Task: estimate the r²SCAN result for orthorhombic Rh₆Mg₅Si in Cmmm.
Answer: energy above the convex hull 0.0 meV per atom, cohesive energy 4.45 eV/atom, Fermi-level density of states 0.35 per eV per atom, γ_band 9.8 mJ/(mol K²) and crystal density 7.47 g/cm³

Task: estimate the r²SCAN result for orthorhombic Pd₂ScSi₂ in Cmc2₁.
Answer: energy above the convex hull 23 meV per atom, cohesive energy 5.14 eV/atom, Fermi-level density of states 0.46 per eV per atom, γ_band 5.40 mJ/(mol K²) and crystal density 6.52 g/cm³